Simulation summary

formula & symmetry & method & cell volume V (7 atoms) [Å³] & volume per atom [Å³] \\
\hline
Zn4P2S & P4/mmm & SevenNet-0 (machine-learned potential) & 129.5 & 18.50 \\